r²SCAN+U run on FFe2O4Si (#12) finished: heat of formation = -2.32 eV per atom
DFT-r2SCAN run on ZrBeB (Pmmm) finished: heat of formation = -0.58 eV per atom